Computed values

Q: What does r2SCAN meta-GGA give for InZnPt2Ba [I-4m2, No. 119]?
A: The elastic constant (C11) is 106 GPa, the elastic constant (C12) is 60.6 GPa, the elastic constant (C13) is 79.5 GPa, the elastic constant (C33) is 129 GPa, the elastic constant (C44) is 27.7 GPa and the elastic constant (C66) is 15.6 GPa.

Q: What does r2SCAN meta-GGA give for NiTi4Sb2 [I4/mcm, No. 140]?
A: The elastic constant (C11) is 167 GPa, the elastic constant (C12) is 42.3 GPa, the elastic constant (C13) is 63.7 GPa, the elastic constant (C33) is 207 GPa, the elastic constant (C44) is 59.0 GPa and the elastic constant (C66) is 58.2 GPa.

Q: What does r2SCAN meta-GGA give for Ru2AlSi [P4/mmm]?
A: The elastic constant (C11) is 469 GPa, the elastic constant (C12) is 152 GPa, the elastic constant (C13) is 149 GPa, the elastic constant (C33) is 437 GPa, the elastic constant (C44) is 123 GPa and the elastic constant (C66) is 130 GPa.

Task: estimate the r2SCAN meta-GGA result for NiLuGe [Pnma, No. 62].
Answer: elastic constant (C11) 204 GPa, elastic constant (C12) 58.0 GPa, elastic constant (C13) 72.1 GPa, elastic constant (C22) 235 GPa, elastic constant (C23) 110 GPa and elastic constant (C33) 209 GPa

Task: estimate the r²SCAN+rVV10 result for Ca8SnBi5 [I-4].
Answer: elastic constant (C16) -2.7 GPa

Task: estimate the r2SCAN meta-GGA result for AuPtY2 [Amm2, No. 38].
Answer: elastic constant (C11) 138 GPa, elastic constant (C12) 80.9 GPa, elastic constant (C13) 97.6 GPa, elastic constant (C22) 121 GPa, elastic constant (C23) 76.3 GPa and elastic constant (C33) 146 GPa

Task: estimate the r2SCAN meta-GGA result for Rh9FeSc2 [P4/mmm, No. 123].
Answer: elastic constant (C11) 299 GPa, elastic constant (C12) 174 GPa, elastic constant (C13) 174 GPa, elastic constant (C33) 300 GPa, elastic constant (C44) 138 GPa and elastic constant (C66) 139 GPa

Task: estimate the r2SCAN meta-GGA result for AlGa4Mg3 [Pmma, No. 51].
Answer: elastic constant (C11) 80.1 GPa, elastic constant (C12) 46.4 GPa, elastic constant (C13) 41.9 GPa, elastic constant (C22) 72.0 GPa, elastic constant (C23) 48.7 GPa and elastic constant (C33) 83.1 GPa

Q: What does r2SCAN meta-GGA give for Rb5SiO4(OH) [C2/m]?
A: The elastic constant (C44) is 9.6 GPa, the elastic constant (C55) is 17.7 GPa, the elastic constant (C66) is 14.2 GPa, the elastic constant (C15) is 6.0 GPa, the elastic constant (C25) is 3.6 GPa and the elastic constant (C35) is 4.3 GPa.

Task: estimate the r2SCAN meta-GGA result for TiAl2Ca3O8 [P2_1, No. 4].
Answer: elastic constant (C44) 95.6 GPa, elastic constant (C55) 104 GPa, elastic constant (C66) 71.7 GPa, elastic constant (C15) -1.5 GPa, elastic constant (C25) -0.2 GPa and elastic constant (C35) 1.3 GPa

Task: estimate the r2SCAN meta-GGA result for IrZr6N [P-1, No. 2].
Answer: elastic constant (C24) -14.0 GPa, elastic constant (C25) 11.6 GPa, elastic constant (C26) -1.0 GPa, elastic constant (C34) 4.5 GPa, elastic constant (C35) 11.7 GPa and elastic constant (C36) 3.1 GPa

Task: estimate the r2SCAN meta-GGA result for Na2Cu2P2O7F2 [C2/c, No. 15].
Answer: elastic constant (C11) 115 GPa, elastic constant (C12) 29.8 GPa, elastic constant (C13) 32.9 GPa, elastic constant (C22) 77.7 GPa, elastic constant (C23) 54.0 GPa and elastic constant (C33) 106 GPa

Q: What does r²SCAN+rVV10 give for DyTlSe2 [R-3m, No. 166]?
A: The elastic constant (C11) is 84.7 GPa, the elastic constant (C12) is 23.4 GPa, the elastic constant (C13) is 31.0 GPa, the elastic constant (C33) is 80.1 GPa, the elastic constant (C44) is 30.9 GPa and the elastic constant (C14) is 12.5 GPa.

Q: What does r2SCAN meta-GGA give for Pd6ZnAs [P4/mmm]?
A: The elastic constant (C11) is 199 GPa, the elastic constant (C12) is 163 GPa, the elastic constant (C13) is 153 GPa, the elastic constant (C33) is 203 GPa, the elastic constant (C44) is 61.0 GPa and the elastic constant (C66) is 66.0 GPa.

Task: estimate the r²SCAN+U result for Nd4V5Si4O22 [P-1].
Answer: elastic constant (C11) 275 GPa, elastic constant (C12) 120 GPa, elastic constant (C13) 93.9 GPa, elastic constant (C22) 253 GPa, elastic constant (C23) 115 GPa and elastic constant (C33) 322 GPa

Q: What does r²SCAN+rVV10 give for BaAg2InSe4 [I-42m]?
A: The elastic constant (C11) is 94.9 GPa, the elastic constant (C12) is 60.2 GPa, the elastic constant (C13) is 26.6 GPa, the elastic constant (C33) is 53.9 GPa, the elastic constant (C44) is 14.9 GPa and the elastic constant (C66) is 24.5 GPa.

Q: What does r²SCAN+U give for trirutile MoCr2O6?
A: The elastic constant (C11) is 292 GPa, the elastic constant (C12) is 213 GPa, the elastic constant (C13) is 150 GPa, the elastic constant (C33) is 435 GPa, the elastic constant (C44) is 118 GPa and the elastic constant (C66) is 228 GPa.

Task: estimate the r²SCAN+rVV10 result for La6AsSe2S3 [C2/m].
Answer: elastic constant (C44) 83.5 GPa, elastic constant (C55) 35.0 GPa, elastic constant (C66) 28.6 GPa, elastic constant (C15) 24.7 GPa, elastic constant (C25) -13.3 GPa and elastic constant (C35) -11.6 GPa

Task: estimate the r²SCAN+rVV10 result for Zn2O2F4 [C2/m, No. 12].
Answer: elastic constant (C44) 6.5 GPa, elastic constant (C55) 6.4 GPa, elastic constant (C66) 32.9 GPa, elastic constant (C15) 1.9 GPa, elastic constant (C25) -2.6 GPa and elastic constant (C35) -1.3 GPa

Q: What does r2SCAN meta-GGA give for RuTb2B6 [Pbam, No. 55]?
A: The elastic constant (C11) is 437 GPa, the elastic constant (C12) is 57.1 GPa, the elastic constant (C13) is 116 GPa, the elastic constant (C22) is 482 GPa, the elastic constant (C23) is 94.1 GPa and the elastic constant (C33) is 408 GPa.

Task: estimate the r²SCAN+rVV10 result for C12H10Cl2N2O4Pd [P-1].
Answer: elastic constant (C44) 49.5 GPa, elastic constant (C55) 10.6 GPa, elastic constant (C66) 9.0 GPa, elastic constant (C14) -1.6 GPa, elastic constant (C15) -2.0 GPa and elastic constant (C16) 1.0 GPa

Q: What does r2SCAN meta-GGA give for BaSrPd2Al4 [Amm2]?
A: The elastic constant (C44) is 21.2 GPa, the elastic constant (C55) is 23.5 GPa and the elastic constant (C66) is 53.8 GPa.

Q: What does r2SCAN meta-GGA give for Ga3Pd2Sr4 [C2/m, No. 12]?
A: The elastic constant (C44) is 18.8 GPa, the elastic constant (C55) is 18.1 GPa, the elastic constant (C66) is 25.7 GPa, the elastic constant (C15) is -2.1 GPa, the elastic constant (C25) is -4.5 GPa and the elastic constant (C35) is 7.0 GPa.

Q: What does r2SCAN meta-GGA give for Rh9V2Mg [P4/mmm, No. 123]?
A: The elastic constant (C11) is 366 GPa, the elastic constant (C12) is 183 GPa, the elastic constant (C13) is 177 GPa, the elastic constant (C33) is 350 GPa, the elastic constant (C44) is 154 GPa and the elastic constant (C66) is 182 GPa.

Q: What does r2SCAN meta-GGA give for CuZn5 [Cm]?
A: The elastic constant (C44) is 56.8 GPa, the elastic constant (C55) is 62.0 GPa, the elastic constant (C66) is 65.9 GPa, the elastic constant (C15) is -4.7 GPa, the elastic constant (C25) is -1.2 GPa and the elastic constant (C35) is -13.2 GPa.

Task: estimate the r2SCAN meta-GGA result for Ag5Pd [Cmmm, No. 65].
Answer: elastic constant (C44) 51.1 GPa, elastic constant (C55) 49.2 GPa and elastic constant (C66) 53.6 GPa

Q: What does r2SCAN meta-GGA give for Cu3MoS4 [P-43m]?
A: The elastic constant (C11) is 63.7 GPa, the elastic constant (C12) is 31.6 GPa and the elastic constant (C44) is 18.7 GPa.

Q: What does r2SCAN meta-GGA give for TaZnO3F [P-1, No. 2]?
A: The elastic constant (C11) is 191 GPa, the elastic constant (C12) is 18.8 GPa, the elastic constant (C13) is 87.4 GPa, the elastic constant (C22) is 103 GPa, the elastic constant (C23) is 89.6 GPa and the elastic constant (C33) is 262 GPa.

Q: What does r²SCAN+rVV10 give for PdBaCl4 [Pbcn, No. 60]?
A: The elastic constant (C44) is 11.7 GPa, the elastic constant (C55) is 14.3 GPa and the elastic constant (C66) is 7.7 GPa.

Q: What does r2SCAN meta-GGA give for ZnRhRuNb [F-43m, No. 216]?
A: The elastic constant (C11) is 343 GPa, the elastic constant (C12) is 181 GPa and the elastic constant (C44) is 115 GPa.

Task: estimate the r2SCAN meta-GGA result for Ag2Ca3Sr4 [C2/m, No. 12].
Answer: elastic constant (C44) 4.1 GPa, elastic constant (C55) 7.0 GPa, elastic constant (C66) 13.6 GPa, elastic constant (C15) 0.4 GPa, elastic constant (C25) 0.6 GPa and elastic constant (C35) 1.0 GPa

Q: What does r2SCAN meta-GGA give for two-layer pseudowollastonite (monocalcium silicate)?
A: The elastic constant (C11) is 134 GPa, the elastic constant (C12) is 50.5 GPa, the elastic constant (C13) is 71.0 GPa, the elastic constant (C22) is 128 GPa, the elastic constant (C23) is 72.5 GPa and the elastic constant (C33) is 170 GPa.